formula; space group; method; remark; result
B2 ZrRu; Pm-3m; RPBE; -; "conventional cell volume 35.65 Å³; number of atoms in the cell 2; volume per atom 17.83 Å³"
C12H8FeN10; C2/m; r2SCAN+rVV10; -; "conventional cell volume 686.3 Å³; number of atoms in the cell 62"
LiS; I4/mmm; LDA; -; "conventional cell volume 160.3 Å³; number of atoms in the cell 8"
HfCoGa2; Cmcm; SevenNet-0 (machine-learned potential); -; "conventional cell volume 244.6 Å³; number of atoms in the cell 16; volume per atom 15.29 Å³"
ScPtPdIn; F-43m; HSE12; -; conventional cell volume (16 atoms) 279.3 Å³
AlTiBO5; Pnnm; r2SCAN+U; -; "conventional cell volume 328.3 Å³; number of atoms in the cell 32"
AlGa3As4; Cm; GFN1-xTB (tight binding); -; "conventional cell volume 374.7 Å³; number of formula units Z 2; volume per atom 23.42 Å³"
TiSi3O8; P3; rigid-ion Morse (force field); -; conventional cell volume (Z = 1) 215.0 Å³
Cs6HgP2Te; R-3m; PBE; -; conventional cell volume (hexagonal axes, 30 atoms) 1518 Å³
Li; I4/mmm; HSEsol; -; "conventional cell volume 41.27 Å³; number of atoms in the cell 2"
VRu2Si; Fm-3m; LDA; not the ground state; "conventional cell volume 199.4 Å³; number of atoms in the cell 16; volume per atom 12.46 Å³"
CsPd3Bi2; P-3m1; r2SCAN+rVV10; -; conventional cell volume (Z = 1) 161.2 Å³
Zn2CuAg; Imma; r2SCAN+SOC; -; "conventional cell volume 226.2 Å³; number of atoms in the cell 16"
YRh2B2C; I4/mmm; r²SCAN; -; conventional cell volume (Z = 2) 146.9 Å³
CaNbO3; Pnma; r²SCAN; -; conventional cell volume (20 atoms) 244.6 Å³
Mg3Hg2Se3Te2; Cm; HISS+SOC; -; "conventional cell volume 591.0 Å³; number of formula units Z 2; volume per atom 29.55 Å³"
BaCuAgGeS3Se; P1; PBEsol; -; "conventional cell volume 184.9 Å³; number of formula units Z 1"
RuCoAl2; P4/mmm; LDA; -; conventional cell volume (Z = 1) 48.09 Å³
otavite (CdCO3); R-3c; PBEsol; -; "conventional cell volume (hexagonal axes) 344.7 Å³; number of formula units Z 6"
CuAg3Br4; P-43m; PET-MAD-S 1.6 (machine-learned potential); -; conventional cell volume (8 atoms) 225.8 Å³
YSc2In2N5; P-1; SevenNet-l3i5 (machine-learned potential); -; "conventional cell volume 257.1 Å³; number of formula units Z 2; volume per atom 12.86 Å³"
Al7SbSi16O42(O2)3; P1; r2SCAN+rVV10; -; "conventional cell volume 861.1 Å³; number of atoms in the cell 72"
MgSnN2; R3m; PET-OMAD-S (machine-learned potential); -; "conventional cell volume (hexagonal axes) 168.8 Å³; number of formula units Z 3"
Al8N2As4SbP; Fmm2; PBEsol; -; "conventional cell volume 1225 Å³; number of formula units Z 4; volume per atom 19.15 Å³"
Ta2VN5; Cmcm; r²SCAN; -; "conventional cell volume 390.1 Å³; number of formula units Z 4; volume per atom 12.19 Å³"
Li4MnTiTa3S9; R3m; r2SCAN+rVV10; -; "conventional cell volume (hexagonal axes) 859.1 Å³; number of atoms in the cell 54; volume per atom 15.91 Å³"
WNb2; P-3m1; PBE; -; "conventional cell volume 51.85 Å³; number of formula units Z 1"
ReMo2O9; P-3m1; LDA; -; "conventional cell volume 159.7 Å³; number of atoms in the cell 12"
LiBa2CuP2; P-6m2; HSE06; -; conventional cell volume (6 atoms) 146.1 Å³
LuScV2O8; I-4; PET-OMat-S (machine-learned potential); -; "conventional cell volume 268.8 Å³; number of formula units Z 2; volume per atom 11.20 Å³"
hexagonal close-packed Ir; -; PBEsol; -; conventional cell volume (2 atoms) 28.22 Å³
Al3Si; Pm-3m; r2SCAN+rVV10; -; "conventional cell volume 61.04 Å³; number of formula units Z 1"